Computed values

Crystal, Space group, Method, Result
YMgAu, P-62m, r2SCAN, imaginary part of the dielectric constant due to interband transitions at 0.5 eV 74; imaginary part of the dielectric constant due to interband transitions at 0.75 eV 49; imaginary part of the dielectric constant due to interband transitions at 1 eV 25; imaginary part of the dielectric constant due to interband transitions at 1.25 eV 24; imaginary part of the dielectric constant due to interband transitions at 1.5 eV 18; imaginary part of the dielectric constant due to interband transitions at 2 eV 19
Sc4HfP5, Immm, r2SCAN, imaginary part of the dielectric constant due to interband transitions at 0.5 eV 16; imaginary part of the dielectric constant due to interband transitions at 0.75 eV 6.2; imaginary part of the dielectric constant due to interband transitions at 1 eV 7.3; imaginary part of the dielectric constant due to interband transitions at 1.25 eV 8.7; imaginary part of the dielectric constant due to interband transitions at 1.5 eV 9.2; imaginary part of the dielectric constant due to interband transitions at 2 eV 11
Mg4IrIn3, P4/mmm, r2SCAN, imaginary part of the dielectric constant due to interband transitions at 3 eV 9.5; imaginary part of the dielectric constant due to interband transitions at 5 eV 2.9
Ag3Au7Sn2, P2/m, r2SCAN, imaginary part of the dielectric constant due to interband transitions at 3 eV 5.6; imaginary part of the dielectric constant due to interband transitions at 5 eV 4.2
La3Ta2N6, I4/mmm, r2SCAN, imaginary part of the dielectric constant due to interband transitions at 0.5 eV 0.82; imaginary part of the dielectric constant due to interband transitions at 0.75 eV 0.74; imaginary part of the dielectric constant due to interband transitions at 1 eV 1.3; imaginary part of the dielectric constant due to interband transitions at 1.25 eV 2.4; imaginary part of the dielectric constant due to interband transitions at 1.5 eV 2.1; imaginary part of the dielectric constant due to interband transitions at 2 eV 1.5
Zr2ZnAs, Amm2, r2SCAN, imaginary part of the dielectric constant due to interband transitions at 3 eV 13; imaginary part of the dielectric constant due to interband transitions at 5 eV 8.8
Ga2Al, Cmmm, r2SCAN, imaginary part of the dielectric constant due to interband transitions at 3 eV 3.9; imaginary part of the dielectric constant due to interband transitions at 5 eV 0.79
BaAcMnO4, I4mm, r2SCAN+U, imaginary part of the dielectric constant due to interband transitions at 3 eV 0.76; imaginary part of the dielectric constant due to interband transitions at 5 eV 1.3
SrCu, Pnma, r2SCAN, imaginary part of the dielectric constant due to interband transitions at 0.5 eV 38; imaginary part of the dielectric constant due to interband transitions at 0.75 eV 59; imaginary part of the dielectric constant due to interband transitions at 1 eV 30; imaginary part of the dielectric constant due to interband transitions at 1.25 eV 22; imaginary part of the dielectric constant due to interband transitions at 1.5 eV 17; imaginary part of the dielectric constant due to interband transitions at 2 eV 8.7
ScTi4N5, Immm, r2SCAN, imaginary part of the dielectric constant due to interband transitions at 0.5 eV 51; imaginary part of the dielectric constant due to interband transitions at 0.75 eV 34; imaginary part of the dielectric constant due to interband transitions at 1 eV 14; imaginary part of the dielectric constant due to interband transitions at 1.25 eV 6.7; imaginary part of the dielectric constant due to interband transitions at 1.5 eV 3.9; imaginary part of the dielectric constant due to interband transitions at 2 eV 2.2
Y2Zn16Ga, R3m, r2SCAN, imaginary part of the dielectric constant due to interband transitions at 0.5 eV 60; imaginary part of the dielectric constant due to interband transitions at 0.75 eV 56; imaginary part of the dielectric constant due to interband transitions at 1 eV 52; imaginary part of the dielectric constant due to interband transitions at 1.25 eV 38; imaginary part of the dielectric constant due to interband transitions at 1.5 eV 33; imaginary part of the dielectric constant due to interband transitions at 2 eV 33
Y4SiSe3, Cmmm, r2SCAN, imaginary part of the dielectric constant due to interband transitions at 3 eV 6.1; imaginary part of the dielectric constant due to interband transitions at 5 eV 6.5
Mg3NiRh2Sn3, P-62m, r2SCAN, imaginary part of the dielectric constant due to interband transitions at 0.5 eV 83; imaginary part of the dielectric constant due to interband transitions at 0.75 eV 58; imaginary part of the dielectric constant due to interband transitions at 1 eV 43; imaginary part of the dielectric constant due to interband transitions at 1.25 eV 35; imaginary part of the dielectric constant due to interband transitions at 1.5 eV 23; imaginary part of the dielectric constant due to interband transitions at 2 eV 12
strontium monogermanide (SrGe), Pnma, r2SCAN, imaginary part of the dielectric constant due to interband transitions at 0.5 eV 5.3; imaginary part of the dielectric constant due to interband transitions at 0.75 eV 9.5; imaginary part of the dielectric constant due to interband transitions at 1 eV 8.7; imaginary part of the dielectric constant due to interband transitions at 1.25 eV 7.5; imaginary part of the dielectric constant due to interband transitions at 1.5 eV 5.3; imaginary part of the dielectric constant due to interband transitions at 2 eV 13
BiNi2Te3, R-3m, r2SCAN+rVV10, imaginary part of the dielectric constant due to interband transitions at 3 eV 9.0; imaginary part of the dielectric constant due to interband transitions at 5 eV 7.7
SrPdZnGa2, I-4m2, r2SCAN, imaginary part of the dielectric constant due to interband transitions at 0.5 eV 52; imaginary part of the dielectric constant due to interband transitions at 0.75 eV 40; imaginary part of the dielectric constant due to interband transitions at 1 eV 21; imaginary part of the dielectric constant due to interband transitions at 1.25 eV 18; imaginary part of the dielectric constant due to interband transitions at 1.5 eV 19; imaginary part of the dielectric constant due to interband transitions at 2 eV 15
ZrPdAs, P-62m, r2SCAN, imaginary part of the dielectric constant due to interband transitions at 0.5 eV 41; imaginary part of the dielectric constant due to interband transitions at 0.75 eV 23; imaginary part of the dielectric constant due to interband transitions at 1 eV 17; imaginary part of the dielectric constant due to interband transitions at 1.25 eV 21; imaginary part of the dielectric constant due to interband transitions at 1.5 eV 18; imaginary part of the dielectric constant due to interband transitions at 2 eV 18
NiRh5S8, F-43m, r2SCAN, imaginary part of the dielectric constant due to interband transitions at 3 eV 13; imaginary part of the dielectric constant due to interband transitions at 5 eV 7.1
LaYIr4Si4, P4/mmm, r2SCAN, imaginary part of the dielectric constant due to interband transitions at 3 eV 12; imaginary part of the dielectric constant due to interband transitions at 5 eV 10
Ba3CaPd, Pm-3m, r2SCAN, imaginary part of the dielectric constant due to interband transitions at 3 eV 4.9; imaginary part of the dielectric constant due to interband transitions at 5 eV 2.9
LaNiCuAl5, Imm2, r2SCAN, imaginary part of the dielectric constant due to interband transitions at 3 eV 17; imaginary part of the dielectric constant due to interband transitions at 5 eV 8.1
Zr2Rh3Si4, Cmce, r2SCAN, imaginary part of the dielectric constant due to interband transitions at 0.5 eV 51; imaginary part of the dielectric constant due to interband transitions at 0.75 eV 35; imaginary part of the dielectric constant due to interband transitions at 1 eV 31; imaginary part of the dielectric constant due to interband transitions at 1.25 eV 28; imaginary part of the dielectric constant due to interband transitions at 1.5 eV 25; imaginary part of the dielectric constant due to interband transitions at 2 eV 19
Cu4BiP10, R3m, r2SCAN, imaginary part of the dielectric constant due to interband transitions at 3 eV 16; imaginary part of the dielectric constant due to interband transitions at 5 eV 11
Ni7ZnAs2, I4/mmm, r2SCAN, imaginary part of the dielectric constant due to interband transitions at 3 eV 10; imaginary part of the dielectric constant due to interband transitions at 5 eV 5.4
NiTh5Se4, I4/m, r2SCAN+rVV10, imaginary part of the dielectric constant due to interband transitions at 3 eV 5.9; imaginary part of the dielectric constant due to interband transitions at 5 eV 8.7
Sc3PtN, Pnma, r2SCAN, imaginary part of the dielectric constant due to interband transitions at 0.5 eV 52; imaginary part of the dielectric constant due to interband transitions at 0.75 eV 22; imaginary part of the dielectric constant due to interband transitions at 1 eV 23; imaginary part of the dielectric constant due to interband transitions at 1.25 eV 18; imaginary part of the dielectric constant due to interband transitions at 1.5 eV 12; imaginary part of the dielectric constant due to interband transitions at 2 eV 8.3
Sc5Ru4In, P4/mmm, r2SCAN, imaginary part of the dielectric constant due to interband transitions at 3 eV 15; imaginary part of the dielectric constant due to interband transitions at 5 eV 12
Cu2PtAl, F-43m, r2SCAN, imaginary part of the dielectric constant due to interband transitions at 3 eV 5.6; imaginary part of the dielectric constant due to interband transitions at 5 eV 5.8
Sc3CuGe3, C2/m, r2SCAN, imaginary part of the dielectric constant due to interband transitions at 3 eV 13; imaginary part of the dielectric constant due to interband transitions at 5 eV 11
Nb3WMo4, P4/mmm, r2SCAN, imaginary part of the dielectric constant due to interband transitions at 3 eV 21; imaginary part of the dielectric constant due to interband transitions at 5 eV 21
BaSrCuSi3, Fmmm, r2SCAN, imaginary part of the dielectric constant due to interband transitions at 3 eV 13; imaginary part of the dielectric constant due to interband transitions at 5 eV 7.5
Pd3TiSe4, P-43m, r2SCAN+rVV10, imaginary part of the dielectric constant due to interband transitions at 3 eV 7.3; imaginary part of the dielectric constant due to interband transitions at 5 eV 4.1